Formula & Space group & Method & Result \\
\hline
Cu$_2$GeSe$_3$ & P3, trigonal & r2SCAN meta-GGA & unit cell volume (Z = 2) 262.4 Å³ \\
TiS$_2$ & P$\bar{3}$m1, trigonal & PBE+D3(BJ) & unit cell volume (3 atoms) 53.74 Å³ \\
PdTi$_6$As$_2$ & P$\bar{6}$2m, hexagonal & DFT (PBEsol) & unit cell volume 142.3 Å³; number of formula units Z 1 \\
Ga$_3$Ni$_2$V & P4/mmm, tetragonal & PET-OMat-S (machine-learned potential) & unit cell volume (6 atoms) 77.72 Å³; volume per atom 12.95 Å³ \\